Calculations on p-type carriers in triclinic S₄I₂O₁₅ [P1, no. 1] with HSE06 + spin-orbit coupling (remark: The holes are so heavy that they may hop rather than move in bands, which the calculation assumes) yield a maximum PF/τ at 300 K of 3.8 ×10¹⁰ W/(m K² s), a maximum PF/τ at 600 K of 3.8 ×10¹⁰ W/(m K² s) and a maximum PF/τ at 900 K of 3.4 ×10¹⁰ W/(m K² s).

Calculations on conduction electrons in monoclinic Na₅Hf₂F₁₃ [C2/m, no. 12] with r²SCAN + spin-orbit coupling yield a maximum PF/τ at 300 K of 7.2 ×10¹⁰ W/(m K² s), a maximum PF/τ at 600 K of 13 ×10¹⁰ W/(m K² s) and a maximum PF/τ at 900 K of 16 ×10¹⁰ W/(m K² s).

Calculations on holes in SrV2O6 [C222] with r²SCAN + spin-orbit coupling (remark: The holes are so heavy that they may hop rather than move in bands, which the calculation assumes) yield a maximum PF/τ at 300 K of 5.6 ×10¹⁰ W/(m K² s), a maximum PF/τ at 600 K of 6.3 ×10¹⁰ W/(m K² s) and a maximum PF/τ at 900 K of 6.0 ×10¹⁰ W/(m K² s).

With HSE06 + spin-orbit coupling, we obtain for p-type carriers in monoclinic AuSiAs [C2, no. 5] a maximum S²σ/τ at 300 K for abs(S) ≥ 100 μV/K of 22 ×10¹⁰ W/(m K² s).

With r²SCAN + spin-orbit coupling, we obtain for p-type carriers in orthorhombic Ba₂MgBi₂ [Cmc2₁, no. 36] (remark: The undoped crystal's own electrons and holes change the coefficient by 10 μV/K or more up to 10¹⁸ per cm³ at 600 K and up to 10¹⁹ at 900 K, and the second set's often at heavier doping and lower temperature too. Those values hang on the gap, and on giving electrons and holes the same relaxation time. r2SCAN usually makes a gap too narrow. HSE06 gives these bands a gap of 0.47 eV) a maximum PF/τ at 300 K of 4.6 ×10¹⁰ W/(m K² s), a maximum PF/τ at 600 K of 12 ×10¹⁰ W/(m K² s) and a maximum PF/τ at 900 K of 18 ×10¹⁰ W/(m K² s).

Calculations on conduction electrons in monoclinic Cd₂Sn₂Sb₃As [C2, no. 5] with HSE06 + spin-orbit coupling yield a maximum PF/τ at 300 K of 0.76 ×10¹⁰ W/(m K² s), a maximum PF/τ at 600 K of 4.6 ×10¹⁰ W/(m K² s) and a maximum PF/τ at 900 K of 13 ×10¹⁰ W/(m K² s).

Calculations on conduction electrons in monoclinic tin sesquisulfide [P2₁/m, no. 11] with HSE06 + spin-orbit coupling yield a maximum S²σ/τ at 300 K for abs(S) ≥ 100 μV/K of 11 ×10¹⁰ W/(m K² s).

With HSE06 + spin-orbit coupling, we obtain for electrons in Sb2AsS2 [C2/m] a maximum S²σ/τ at 300 K for abs(S) ≥ 100 μV/K of 5.1 ×10¹⁰ W/(m K² s) and a maximum S²σ/τ at 600 K for abs(S) ≥ 100 μV/K of 19 ×10¹⁰ W/(m K² s).